DFT results

When the CaGa4O7 (100) [C2/c]/FeF2 (101) [P42/mnm] heterojunction is calculated with r2SCAN+rVV10 with HSE06 band edges, the ΔE_v (film relative to the substrate) is -2.32 eV and the ΔE_c (film relative to the substrate) is -1.54 eV.
When KO6Pr2Ta (space group C2/m) is calculated with r²SCAN, the ⟨V_Bader⟩(K) is 17.9 Å3, the ⟨V_Bader⟩(Pr) is 17.3 Å3, the ⟨V_Bader⟩(Ta) is 10.6 Å3 and the ⟨V_Bader⟩(O) is 15.3 Å3.
We ran GGA-PBEsol on C4SiTa2Ti (space group P2/m) and found that its atomic volume is 10.1 A^3/atom.
We ran r²SCAN on CoNiV6 (space group Pm-3) and found that its R at λ = 450 nm is 62 %, its R at λ = 550 nm is 71 %, its R at λ = 633 nm is 71 % and its R at λ = 650 nm is 71 %.
We ran r²SCAN on RuSn2Y (space group Cmcm) and found that its real permittivity ε′ at 633 nm is 6.0 and its imaginary permittivity ε″ at 633 nm is 17.
When ordered GaSe0.5S0.5 (space group P3m1) (+1.5% uniaxial strain along [1-100], other dimensions held) is calculated with LDA, the calculated lowest direct bandgap is 0.945 eV.
We ran r²SCAN on Ga2GeSr5 (space group I4/mcm) and found that its m(Ga) is 0.04 μ_B.
We ran PBEsol+DMFT on Co8Ni (space group I4/mmm) and found that its largest long-lived d-shell local moment in the paramagnetic state is 0.719 μ_B and its instantaneous d-shell moment (maximum over sites) is 1.604 μ_B.
When In(Al) (next to 6 Al, 3 Co, 2 Ni and 3 Rh) in Al3CoNiRh (space group P3m1) (5.56% In) is calculated with LDA, the D(E) averaged from about 0.4 eV below to about 0.4 eV above E_F is 0.595 states/eV per atom and the highest spin moment of any atom is 0.001 μ_B.
When OSb2Sr2Zn2 (space group P63/mmc) is calculated with r²SCAN, the m_e* in the ab plane is 0.21 m₀ and the conduction-band effective mass along c is 0.77 m₀.
We ran r²SCAN on Ba2Cu (space group I4/mmm) and found that its ρ_calc is 4.648 g/cc, its mean nearest-neighbor separation is 3.381 Å, its unit cell dimension a is 3.999 Å, its c is 15.11 Å and its mean bond length between the Cu site and its 8 nearest neighbours is 3.381 Å.
We ran r2SCAN + SOC on NiNb3Se6 (space group P6322) and found that its orbital moment μ_L of Ni for spins parallel to the c axis is 0.066 μ_B and its orbital moment per Ni atom (M ∥ a) is 0.058 μ_B.